Formula; Space group; Method; Remark; Result
tetragonal Cs2PbSnCl6; P4/mmm; DFT-PBEsol; -; "cell volume 343.8 Å³; number of atoms in the cell 10; volume per atom 34.38 Å³"
orthorhombic Ca2CrRe2O12; Pbcn; DFT-r2SCAN; -; cell volume V (Z = 4) 1385 Å³
trigonal MgCd2PAs; P3m1; MACE-MPA-0 (machine-learned potential); -; "cell volume V 110.8 Å³; number of formula units Z 1"
orthorhombic Sc2AlInN4; Pmm2; PET-OMAD-S (machine-learned potential); -; "unit-cell volume 86.95 Å³; number of atoms in the cell 8"
monoclinic MoPt2Se6; C2/m; r2SCAN+rVV10; -; "cell volume V (18 atoms) 388.4 Å³; volume per atom 21.58 Å³"
orthorhombic HfGeO4; Cmmm; DFT-PBE; -; "unit-cell volume 135.3 Å³; number of atoms in the cell 12"
Rb3KZn2Sn2; Pm; DFT-r2SCAN; -; "unit cell volume 308.3 Å³; number of atoms in the cell 8"
tetragonal HfZrTiN3; I4mm; DFT-PBEsol; -; "cell volume V (12 atoms) 131.4 Å³; volume per atom 10.95 Å³"
rhombohedral Fe6CoSi; R3m; r2SCAN+rVV10; -; "unit cell volume (hexagonal axes) 269.5 Å³; number of formula units Z 3; volume per atom 11.23 Å³"
Rb4Mg2IClBr6; C2/m; DFT-HSE06; -; "conventional cell volume 999.6 Å³; number of formula units Z 2"
hexagonal CdS; -; DFT (LDA); -; "cell volume 97.72 Å³; number of atoms in the cell 4"
trigonal NbMo3Se2Te6; P3m1; r2SCAN+rVV10; -; "volume of the conventional unit cell 297.9 Å³; number of atoms in the cell 12"
CsRbAsBr5; Imm2; PET-OMat-S (machine-learned potential); -; "cell volume 661.1 Å³; number of atoms in the cell 16"
orthorhombic GdPd2Ge2; Fmmm; HISS; -; unit cell volume (Z = 4) 365.6 Å³
monoclinic Li3Lu5O9; Pc; DFT-HSE06; -; "unit cell volume 852.0 Å³; number of formula units Z 4"
rhombohedral GePTe3; R-3; rVV10; -; "unit cell volume (hexagonal axes) 927.0 Å³; number of atoms in the cell 30; volume per atom 30.90 Å³"
ZrWC2; P4/mmm; DFT (LDA); -; "cell volume (4 atoms) 44.47 Å³; volume per atom 11.12 Å³"
monoclinic SrCaHf2O6; P2_1/m; DFT-r2SCAN; -; "unit-cell volume 264.0 Å³; number of formula units Z 2"
monoclinic Mg15ZnW8O40; Cm; r2SCANh; -; "cell volume (128 atoms) 1523 Å³; volume per atom 11.90 Å³"
monoclinic K2SrNpCl8; P2/m; r2SCAN+rVV10; -; conventional cell volume (Z = 1) 337.9 Å³
monoclinic La2Pt2Cd; C2/m; DFT-PBEsol; -; unit cell volume (10 atoms) 232.0 Å³
triclinic Mn6PdPt3Ni4; P1; PET-OMat-S (machine-learned potential); not the ground state; volume of the conventional unit cell (Z = 1) 191.1 Å³
tetragonal Na2MgSnS4; I-42m; DFT-HSE06; -; conventional cell volume (Z = 2) 351.0 Å³
Ti2STe3; P3m1; optB88-vdW; -; "volume of the unit cell 159.2 Å³; number of formula units Z 1; volume per atom 26.54 Å³"